First-principles data

Compound; Space group; Functional; Remark; Total magnetic moment [μB per formula unit]
AlLaFe2O6; R3; DFT (PBEsol); -; 0.00
tetragonal Ti8In; No. 139; DFT (r2SCAN); -; 0.00
orthorhombic ScInCrO5; No. 36; DFT (r2SCAN); another spin order may be lower; 2.0
tetragonal NpCdSn2; No. 123; DFT (r2SCAN); -; 0.00
tetragonal TiTa2O6; No. 136; r2SCAN+U; -; 0.00
monoclinic VCo5; No. 12; DFT (r2SCAN); "doubtful; another spin order may be lower"; 6.66
SiP4O12; Pbcn; DFT (r2SCAN); -; 0.00
Zr2NiPdSn2; P-4m2; DFT (r2SCAN); -; 0.00
tetragonal LaPt2B2C; No. 139; DFT (r2SCAN); -; 0.00
tetragonal MgBeTe2; No. 92; r2SCAN+rVV10; -; 0.00
orthorhombic NaPdPtZn3; No. 20; DFT (r2SCAN); -; 0.00
Mn4SeTe3; P4mm; rev-vdW-DF2; -; 0.00
Rh2Ir7C; R3m; DFT (r2SCAN); -; 0.00
trigonal LiRhPd2Bi2; No. 164; DFT (PBE); -; 0.00
cubic Pb2TiRuO6; No. 225; hybrid DFT (HSE06); another spin order may be lower; 2.0
Mg3IrO6; R-3; DFT (r2SCAN); -; 0.00
trigonal KNaSi8; No. 156; r2SCAN+rVV10; -; 0.00
HfIrZn; Cmcm; DFT (r2SCAN); -; 0.00
K5Tl3O; Immm; r2SCAN+rVV10; -; 0.00
KCrO2; C2/m; rSCAN; -; 0.00
orthorhombic YMnIr; No. 74; r2SCAN+rVV10; -; 0.00
BaAg2GeS4; I-42m; r2SCAN+rVV10; -; 0.00
ZnMoCl6; R-3; DFT (r2SCAN); another spin order may be lower; 2.0
rhombohedral U4Co3Ni; No. 146; DFT (r2SCAN); the magnetic order is undecided; 0.00
rhombohedral ScBi2FeO6; No. 146; revPBE; another spin order may be lower; 5.0
tetragonal CsKAg4Te2Se; No. 129; r2SCAN+rVV10; -; 0.00
monoclinic HgIBr; No. 12; r2SCAN+rVV10; -; 0.00
triclinic Mn3V3O10; No. 2; r2SCAN+U; the magnetic order is undecided; 0.00
orthorhombic Ce2YCd9; No. 71; DFT-LDA; another spin order may be lower; 1.80
orthorhombic HfTi2O5; No. 63; r2SCAN+U; -; 0.00
hexagonal YSiB; No. 194; DFT (r2SCAN); -; 0.00
tetragonal V4GaAl4; No. 139; DFT (r2SCAN); -; 0.00